At the HSE06 hybrid DFT level, K<sub>3</sub>OBr [P4/mbm, No. 127] shows a cell volume of 284.4 Å³ and a number of atoms in the cell of 10.

According to r2SCAN meta-GGA, Mg3Ni2 [Cmmm] has a cell volume of 161.3 Å³, a number of formula units Z of 2 and a volume per atom of 16.13 Å³.

At the optB88-vdW level, ordered Sn<sub>0.25</sub>Ge<sub>0.5</sub>Si<sub>0.25</sub>Te<sub>2</sub> [P-4, No. 81] (remark: doubtful: it relaxed to a cell whose proportions differ from the given one's by over 8%) shows a cell volume of 431.4 Å³ and a number of atoms in the cell of 12.

According to DFT (PBEsol), Ir<sub>3</sub>PtAl<sub>4</sub> [R-3m, No. 166] has a cell volume (hexagonal axes, Z = 3) of 328.5 Å³.

According to r2SCAN+U+rVV10, InCrBr<sub>7</sub> [P-1, No. 2] has a cell volume (54 atoms) of 1568 Å³.

At the DFT (PBE) level, Pb<sub>2</sub>HgSe<sub>3</sub> [P-3m1, No. 164] shows a cell volume of 336.7 Å³ and a number of formula units Z of 2.

According to MACE-MPA-0 (machine-learned potential), GaPbIO6 [P312] has a cell volume of 131.3 Å³, a number of atoms in the cell of 9 and a volume per atom of 14.59 Å³.

At the DFT-LDA level, GeBi2Se2Te2 [R3m] shows a cell volume (hexagonal axes) of 593.6 Å³, a number of formula units Z of 3 and a volume per atom of 28.26 Å³.

At the DFT (PBEsol) level, Ti2CuAl9 [P-3m1] shows a cell volume of 183.5 Å³, a number of atoms in the cell of 12 and a volume per atom of 15.29 Å³.

At the optB88-vdW level, Cd<sub>3</sub>PBrI<sub>2</sub> [Pm, No. 6] shows a cell volume of 248.1 Å³, a number of atoms in the cell of 7 and a volume per atom of 35.44 Å³.

At the MACE-MPA-0+D3(BJ) (machine-learned potential) level, Ba2GaSbO6 [Fm-3m] shows a cell volume of 534.7 Å³ and a number of formula units Z of 4.

According to PBE+D4, Sr<sub>2</sub>NBr [R-3m, No. 166] has a cell volume (hexagonal axes, Z = 3) of 293.8 Å³.

At the r2SCAN+rVV10 level, Cs<sub>2</sub>ReF<sub>6</sub> [P-3m1, No. 164] shows a cell volume (9 atoms) of 163.8 Å³.

According to r2SCAN meta-GGA, Li5CrBr8 [Cmmm] has a cell volume of 645.7 Å³ and a number of atoms in the cell of 28.

At the HSE06 hybrid DFT level, Ti4Ta4CrMo [P-1] shows a cell volume (10 atoms) of 166.9 Å³ and a volume per atom of 16.69 Å³.

At the DFT (PBEsol) level, Ba<sub>6</sub>Sr<sub>5</sub>CaMg<sub>4</sub> [C2/m, No. 12] shows a cell volume of 1467 Å³, a number of formula units Z of 2 and a volume per atom of 45.83 Å³.

At the MACE-MPA-0+D3(BJ) (machine-learned potential) level, Ba2MoO5 [I4mm] shows a cell volume (16 atoms) of 301.2 Å³ and a volume per atom of 18.82 Å³.

At the r2SCAN meta-GGA level, CuNi<sub>6</sub>O<sub>12</sub> [I4<sub>1</sub>/amd, No. 141] shows a cell volume (76 atoms) of 762.3 Å³.

At the DFT (PBE) level, B2 CoFe shows a cell volume of 22.94 Å³, a number of atoms in the cell of 2 and a volume per atom of 11.47 Å³.

According to DFT (PBEsol), K4Au6S5 [P31m] has a cell volume (Z = 1) of 412.5 Å³ and a volume per atom of 27.50 Å³.

At the r2SCAN meta-GGA level, SrHgS<sub>2</sub> [Pnnm, No. 58] shows a cell volume (8 atoms) of 225.8 Å³ and a volume per atom of 28.22 Å³.

According to r2SCAN+rVV10, RbPbGaTe<sub>3</sub> [Cmcm, No. 63] has a cell volume (24 atoms) of 864.7 Å³.

According to PET-OMat-S (machine-learned potential), V<sub>2</sub>GaS<sub>4</sub> [I4<sub>1</sub>/amd, No. 141] has a cell volume (Z = 4) of 519.8 Å³ and a volume per atom of 18.56 Å³.

According to r2SCAN meta-GGA, TiMo<sub>2</sub>In [P4/nmm, No. 129] has a cell volume (Z = 2) of 142.8 Å³.